Calculated properties

When the BaSnO3–Y0.5Bi0.5Al0.25Lu0.75O3 heterointerface grown on Y0.5Bi0.5Al0.25Lu0.75O3(001) is calculated with a dielectric-dependent hybrid with spin–orbit coupling, the hole barrier from the first layer into the second is -1.755 eV, the computed first layer's gap is 3.617 eV and the computed second layer's gap is 4.040 eV.
When ZnSe/Al0.9375Ga0.0625As on Al0.9375Ga0.0625As(110) is calculated with HSE06 with spin–orbit coupling, the hole barrier from the first layer into the second is -0.528 eV, the computed first layer's gap is 2.295 eV and the computed second layer's gap is 1.989 eV.
We ran a dielectric-dependent hybrid with spin–orbit coupling on β-Al0.5In0.5GaO3/β-Al0.75In0.25GaO3 on β-Al0.75In0.25GaO3(010) (remark: this method failed a lab check: barrier for holes) and found that its hole barrier from the first layer into the second is 0.212 eV.
When the PbTiO3–BiScO3 heterointerface grown on PbTiO3(001) is calculated with a dielectric-dependent hybrid with spin–orbit coupling, the hole barrier from the first layer into the second is 0.007 eV, the computed first layer's gap is 2.467 eV and the computed second layer's gap is 3.612 eV.
We ran a dielectric-dependent hybrid with spin–orbit coupling on the BaTi0.75Sn0.25O3–AgNbO3 heterointerface grown on GdScO3(001) and found that its hole barrier from the first layer into the second is -0.688 eV, its computed first layer's gap is 3.521 eV and its computed second layer's gap is 2.268 eV.
We ran HSE06 with spin–orbit coupling on the GaAs–Sn0.0625Ge0.9375 heterointerface grown on Ge(110) and found that its hole barrier from the first layer into the second is -0.727 eV, its computed first layer's gap is 1.306 eV and its computed second layer's gap is 0.482 eV.
We ran a dielectric-dependent hybrid with spin–orbit coupling on BiInO3/Ba0.5Sr0.5ZrO3 on BiInO3(001) and found that its hole barrier from the first layer into the second is 1.121 eV, its computed first layer's gap is 3.432 eV and its computed second layer's gap is 5.537 eV.
We ran HSE06 with spin–orbit coupling on the MgTe0.3125Se0.6875–InAs heterointerface grown on InAs(110) and found that its hole barrier from the first layer into the second is -1.189 eV, its computed first layer's gap is 2.854 eV and its computed second layer's gap is 0.300 eV.
When the SrTiO3–NaNb0.75Ta0.25O3 heterointerface grown on SrTiO3(001) is calculated with a dielectric-dependent hybrid with spin–orbit coupling, the hole barrier from the first layer into the second is 0.430 eV, the computed first layer's gap is 3.447 eV and the computed second layer's gap is 3.614 eV.
We ran HSE06 with spin–orbit coupling on the Ga0.3125In0.6875P–Ge heterointerface grown on Ge(110) and found that its hole barrier from the first layer into the second is -0.869 eV, its computed first layer's gap is 1.69 eV and its computed second layer's gap is 0.716 eV.
We ran a dielectric-dependent hybrid with spin–orbit coupling on the BiGaO3–KTaO3 heterointerface grown on KTaO3(001) and found that its hole barrier from the first layer into the second is 0.976 eV, its computed first layer's gap is 2.97 eV and its computed second layer's gap is 3.78 eV.
We ran HSE06 with spin–orbit coupling on the GaSb0.4375As0.5625–CdSe0.3125S0.6875 heterointerface grown on InP(110) and found that its hole barrier from the first layer into the second is 1.516 eV, its computed first layer's gap is 0.653 eV and its computed second layer's gap is 1.799 eV.
When the Zn0.8125Mg0.1875O–Mg0.125Cd0.125Zn0.75O heterointerface grown on ZnO(10−10) is calculated with HSE06 with spin–orbit coupling (remark: this method failed a lab check: barrier for holes), the hole barrier from the first layer into the second is -0.073 eV.
When β-Al1.5In0.5O3/β-Al0.75In0.5Ga0.75O3 on β-Ga2O3(001) is calculated with a dielectric-dependent hybrid with spin–orbit coupling (remark: this method failed a lab check: barrier for holes), the hole barrier from the first layer into the second is -0.386 eV.
We ran a dielectric-dependent hybrid with spin–orbit coupling on the BaTiO3–PbSnO3 heterointerface grown on BaTiO3(001) and found that its hole barrier from the first layer into the second is -0.212 eV, its computed first layer's gap is 3.19 eV and its computed second layer's gap is 3.18 eV.
When the PbSnO3–SrSnO3 heterointerface grown on SrSnO3(001) is calculated with a dielectric-dependent hybrid with spin–orbit coupling, the hole barrier from the first layer into the second is 1.230 eV, the computed first layer's gap is 3.012 eV and the computed second layer's gap is 4.281 eV.
We ran HSE06 with spin–orbit coupling on the Ge0.96875Si0.03125–Cd0.8125Zn0.1875S heterointerface grown on Ge(110) and found that its hole barrier from the first layer into the second is 1.91 eV, its computed first layer's gap is 0.724 eV and its computed second layer's gap is 2.23 eV.
We ran HSE06 with spin–orbit coupling on Al0.1875Ga0.8125N/Al0.0625Ga0.9375N on ZnO(0001) (remark: this method failed a lab check: barrier for holes) and found that its hole barrier from the first layer into the second is -0.071 eV.
When the Al0.5625In0.4375P–GaAs heterointerface grown on GaAs(001) is calculated with HSE06 with spin–orbit coupling, the hole barrier from the first layer into the second is -0.803 eV, the computed first layer's gap is 2.177 eV and the computed second layer's gap is 1.304 eV.
We ran HSE06 with spin–orbit coupling on the Ga0.125Al0.875N–Ga0.5Al0.5N heterointerface grown on AlN(0001) (remark: this method failed a lab check: barrier for holes) and found that its hole barrier from the first layer into the second is -0.394 eV.
When AgNbO3/LaGaO3 on AgNbO3(001) is calculated with a dielectric-dependent hybrid with spin–orbit coupling, the hole barrier from the first layer into the second is 0.867 eV, the computed first layer's gap is 2.263 eV and the computed second layer's gap is 5.689 eV.
We ran a dielectric-dependent hybrid with spin–orbit coupling on the KNbO3–KNb0.25Ta0.75O3 heterointerface grown on K0.5Ag0.5NbO3(001) and found that its hole barrier from the first layer into the second is 0.150 eV, its computed first layer's gap is 2.931 eV and its computed second layer's gap is 3.488 eV.
We ran HSE06 with spin–orbit coupling on the AlSb0.1875As0.8125–Zn0.5Cd0.5S0.9375Se0.0625 heterointerface grown on Ge(110) and found that its hole barrier from the first layer into the second is 1.489 eV, its computed first layer's gap is 1.399 eV and its computed second layer's gap is 2.483 eV.
When In0.0625Al0.9375As/In0.5Al0.5P on GaAs(110) is calculated with HSE06 with spin–orbit coupling, the hole barrier from the first layer into the second is 0.279 eV, the computed first layer's gap is 1.897 eV and the computed second layer's gap is 2.168 eV.
When the SrHfO3–KNb0.75Ta0.25O3 heterointerface grown on PbHfO3(001) is calculated with a dielectric-dependent hybrid with spin–orbit coupling, the hole barrier from the first layer into the second is -0.748 eV, the computed first layer's gap is 6.43 eV and the computed second layer's gap is 2.79 eV.
We ran a dielectric-dependent hybrid with spin–orbit coupling on the BaSnO3–KSb0.75Ta0.25O3 heterointerface grown on SrHf0.5Sn0.5O3(001) and found that its hole barrier from the first layer into the second is -0.271 eV, its computed first layer's gap is 3.361 eV and its computed second layer's gap is 2.427 eV.
We ran a dielectric-dependent hybrid with spin–orbit coupling on Ba0.5Ca0.5HfO3/SrSnO3 on SrSnO3(001) and found that its hole barrier from the first layer into the second is 0.162 eV, its computed first layer's gap is 6.00 eV and its computed second layer's gap is 4.28 eV.
We ran a dielectric-dependent hybrid with spin–orbit coupling on the KNb0.5Ta0.5O3–Bi0.5Y0.5ScO3 heterointerface grown on KNb0.5Ta0.5O3(001) and found that its hole barrier from the first layer into the second is -0.806 eV, its computed first layer's gap is 3.288 eV and its computed second layer's gap is 4.199 eV.
We ran HSE06 with spin–orbit coupling on the InP–In0.5625Al0.4375P0.9375Sb0.0625 heterointerface grown on InP(001) and found that its hole barrier from the first layer into the second is -0.031 eV and its computed first layer's gap is 1.384 eV.
When PbSnO3/LaInO3 on PbSnO3(001) is calculated with a dielectric-dependent hybrid with spin–orbit coupling, the hole barrier from the first layer into the second is 0.495 eV, the computed first layer's gap is 3.003 eV and the computed second layer's gap is 4.862 eV.
When the CaTiO3–AgSbO3 heterointerface grown on CaTiO3(001) is calculated with a dielectric-dependent hybrid with spin–orbit coupling, the hole barrier from the first layer into the second is -0.559 eV, the computed first layer's gap is 3.919 eV and the computed second layer's gap is 1.189 eV.
We ran HSE06 with spin–orbit coupling on Mg0.375Zn0.625O/Mg0.0625Zn0.9375O on In0.125Ga0.875N(0001) (remark: this method failed a lab check: barrier for holes) and found that its hole barrier from the first layer into the second is -0.281 eV.